Computed values

AgCuNa4As2 (C2/m)
functional: DFT-r2SCAN
hole effective mass at 4° from the c* axis: 0.34 m_e
m<sub>h</sub>* (∥ b): 0.94 m_e
hole mass 4° off the a-axis: 1.4 m_e

Sr<sub>2</sub>NbMoO<sub>6</sub> (No. 14)
functional: r2SCAN+U
m<sub>h</sub>* (∥ b): 1.5 m_e
m<sub>h</sub>* along a: 1.6 m_e

CsKPdBr4 (Pmmm)
functional: r2SCAN+rVV10
m<sub>h</sub>* along a: 2.4 m_e
m<sub>h</sub>* (∥ b): 6.0 m_e
hole eff. mass (c direction): 20 m_e

RbVI<sub>3</sub> (No. 185)
functional: r2SCAN+U+rVV10
effective mass of holes in the a–b plane: 18 m_e
hole eff. mass (c direction): 2.3 m_e

RbKCuAs (No. 11)
functional: r2SCAN+rVV10
m* of holes at 15° from the normal to (100): 3.5 m_e
m<sub>h</sub>* (∥ b): 3.6 m_e
valence-band hole effective mass at an angle of 15° to c: 8.0 m_e

EuGeN<sub>2</sub> (No. 122)
functional: DFT-r2SCAN
effective mass of holes in the a–b plane: 22 m_e
hole eff. mass (c direction): 25 m_e

PbZnO2 (Pmn21)
functional: r2SCAN+rVV10
hole eff. mass (c direction): 0.93 m_e
m<sub>h</sub>* along a: 3.6 m_e
m<sub>h</sub>* (∥ b): 3.8 m_e

terbium(III) bromide (No. 194)
functional: r2SCAN+rVV10
effective mass of holes in the a–b plane: 0.90 m_e
hole eff. mass (c direction): 9.1 m_e